ScMg8Pt6 (R-3) was studied in r2SCAN, where its states at Fermi level with spin-orbit coupling equals 0.37 per eV per atom and its cohesive energy with spin-orbit coupling equals 4.02 eV/atom.

Within r2SCAN, monoclinic Au₆ZnGe₂ (gold zinc germanide) (C2/m) is found to have a states at Fermi level with spin-orbit coupling of 0.34 per eV per atom.